Computed values

Calculations on Cs2Li2SeTe in P4mm, #99 with PBEsol yield a static dielectric constant of 9.
Calculations on the Ca 2p XPS peak of scheelite calcium tungstate (reference: calcium, in space group 225) with r2SCAN yield a binding energy from the valence band top of 344.10 eV, a binding energy shift of -2.10 eV, an initial state part of the shift of -4.94 eV and a screening part of the shift of 2.84 eV.
Calculations on Rb2AuTaS4 in Fddd, #70 with r2SCAN+rVV10 yield a mean electron effective mass of 1.50 m_e.
With r2SCAN+rVV10, we obtain for BaTiO3(100) [P4mm] with a ZrAl3(001) [I4/mmm] overlayer (remark: this method failed a lab check: work of separation) a work of separation of 2.66 J/m².
With HSE06, we obtain for Ca2BiTaO6 in Cmc21, #36 a theoretical least direct gap of 4.37 eV, a theoretical band gap with spin-orbit coupling of 3.93 eV and a theoretical least direct gap with spin-orbit coupling of 3.95 eV.
With r2SCAN, we obtain for GdRh2B2C in I4/mmm a states at the Fermi level per eV per atom of its element (Gd 5d) of 0.24, a states at the Fermi level per eV per atom of its element (Gd 4f) of 0.035, a states at the Fermi level per eV per atom of its element (Rh 4d) of 0.50, a states at the Fermi level per eV per atom of its element (B 2p) of 0.15 and a states at the Fermi level per eV per atom of its element (C 2p) of 0.27.
With r2SCAN, we obtain for ordered Hf0.5Ti0.5Fe in P4/mmm, #123 an elastic constant (C11) of 387 GPa, an elastic constant (C12) of 87.0 GPa, an elastic constant (C13) of 95.9 GPa, an elastic constant (C33) of 391 GPa, an elastic constant (C44) of 84.3 GPa and an elastic constant (C66) of 84.8 GPa.
With MACE-MPA-0 (machine-learned potential), we obtain for Rh5Ni in P4/mmm a lowest optical phonon at the zone centre (negative if imaginary) of 94.42 cm⁻¹.
With r2SCAN, we obtain for Ac2PH2I in P-3m1, #164 a field gradient Vzz (Ac) of 25.4 ×10²¹ V/m², a field gradient's asymmetry (Ac) of 0.00, a field gradient Vzz (P) of -0.036 ×10²¹ V/m², a field gradient's asymmetry (P) of 0.00, a field gradient Vzz (H) of -0.31 ×10²¹ V/m² and a field gradient's asymmetry (H) of 0.00.
With GW (G₀W₀@r2SCAN), we obtain for Ga(NH3)F3 in Aem2, #39 a theoretical band gap of 9.9 eV.
With r2SCAN, we obtain for YZn on amorphous SiO2 (remark: a learned potential made the glass) an effective work function of 3.41 eV, a work function of the parted electrode of 2.94 eV and a unrelaxed work of separation of 2.94 J/m².
With r2SCAN, we obtain for TiNb2 in C2/m (remark: elastically unstable) an elastic constant (C44) of 34.3 GPa, an elastic constant (C55) of 28.4 GPa, an elastic constant (C66) of -1.0 GPa, an elastic constant (C15) of 15.7 GPa, an elastic constant (C25) of 3.7 GPa and an elastic constant (C35) of -7.1 GPa.
With HSE06, we obtain for Ca4BiAsI2 in P2/m, #10 a theoretical least direct gap of 1.52 eV, a theoretical band gap with spin-orbit coupling of 1.16 eV and a theoretical least direct gap with spin-orbit coupling of 1.19 eV.
Calculations on a CuInTe2(110) [I-42d]/SiO2(01-11) [P3221] heterostructure with r2SCAN+rVV10 with HSE06 band edges yield a valence offset (film less substrate) of 3.42 eV and a conduction offset (film less substrate) of -3.61 eV.
Calculations on La6TiGe2S14 in P3, #143 with r2SCAN yield a formation energy of -1.9 eV/atom.
With HSE06, we obtain for C11H14N2O3 in P1 a theoretical least direct gap of 3.45 eV and a theoretical band gap with spin-orbit coupling of 3.44 eV.